Simulation summary

Task: estimate the PET-OMAD-S (machine-learned potential) result for GeSi6Sn (P-42m) (+1.2% (001) biaxial strain).
Answer: lowest optical-branch frequency at the BZ center (negative for an imaginary mode) 76.63 cm^-1

Task: estimate the r2SCAN result for InPd4Sc2Sn (R-3m).
Answer: ΔHf -0.9 eV/atom

Task: estimate the r2SCAN+rVV10 with HSE06 band edges result for the AlInP2(112) [P-4m2] [zincblende (110)]/manganese titanate (01-12) [R-3] heterojunction.
Answer: valence-band offset (film minus the substrate) 1.47 eV and conduction-band offset (film minus the substrate) 0.300 eV

Q: What does r2SCAN + SOC give for AlIn2P3 (I-4m2)?
A: The σ/τ (undoped, 900 K) is 0.00011 ×10¹⁸ per Ω m s.

Task: estimate the r2SCAN result for a random alloy of B0.933Ru0.067As (F-43m).
Answer: ΔHf 0.0 eV/atom

Task: estimate the r2SCAN result for BiPtTi6 (Pm-3).
Answer: magnetization M 0.0 μB/atom

Q: What does PET-OMat-S (machine-learned potential) give for mercury(II) metavanadate (C2/m)?
A: The lowest optical-branch frequency at the BZ center (negative for an imaginary mode) is 65.23 cm^-1.

Q: What does r2SCAN give for BaPd2Zn2 (Fddd) (remark: metallic, and in good metals electrons carry most of the heat)?
A: The ratio of bulk modulus to shear modulus is 4.89, the speed of longitudinal sound waves is 2.95 km s⁻¹, the transverse sound velocity is 1.18 km s⁻¹, the Debye sound velocity vD is 1.34 km s⁻¹, the Debye temp. is 141 K and the κL,min is 0.37 W m⁻¹ K⁻¹.

Q: What does r2SCAN give for Ag5Au2Ge (Pbam)?
A: The ΔHf is 0.0 eV/atom.

Task: estimate the r2SCAN result for β-oxovanadium(V) phosphate.
Answer: average self-force constant of V 634 N/m, average self-force constant of P 942 N/m and average self-force constant of O 348 N/m

Q: What does r2SCAN give for In_{i} migration in zinc blende ZnTe (q=+1) (remark: The lowest form's or the saddle's largest moves, in the smaller cell and then in HSE06, add up to over 0.8 Å, so HSE06's value is less sure)?
A: The Em (3D) is 0.89 eV.

Task: estimate the r2SCAN result for BeMgS2 (I-42d).
Answer: no 2.089 and n (E ∥ c) 2.086

Q: What does PBEsol give for COZr2 (R-3m)?
A: The bulk modulus B is 216 GPa.

Q: What does rigid-ion Morse (force field) give for rock-salt SrO (Fm-3m) (+1.6% biaxial strain in the (001) plane)?
A: The strain energy is 4.812 meV/atom and the average in-plane stress (σxx + σyy)/2 (tensile > 0) is 2.701 GPa.

Q: What does HSE06 give for the Bi5Cl12Ga3(10-14) surface (R-3c) (terminated by Cl over Ga, Cl, Cl, BiCl, Cl, Cl and Bi, from the bulk band edges)?
A: The VBM depth below vacuum is 7.4 eV.

Task: estimate the HSE06 + SOC result for Ag2BaSe4Si (I-42m).
Answer: intrinsic S at T = 600 K (DOS scattering model) -831 μV K⁻¹ and intrinsic S at T = 900 K (DOS scattering model) -580 μV K⁻¹